DFT results

formula & symmetry & functional & remark & result \\
\hline
CsCoScTe3 & Cmcm & r²SCAN & - & unit cell volume 812.9 Å³; number of formula units Z 4 \\
NaIrF6 & R-3 & r²SCAN & doubtful: two programs disagree under PBEsol & unit cell volume (hexagonal axes) 346.0 Å³; number of formula units Z 3 \\
Ni2SiP3 & P21 & r²SCAN & - & unit cell volume (Z = 2) 164.3 Å³; volume per atom 13.69 Å³ \\
La3Pd7Ge4 & Immm & r²SCAN & - & unit cell volume 544.6 Å³; number of atoms in the cell 28; volume per atom 19.45 Å³ \\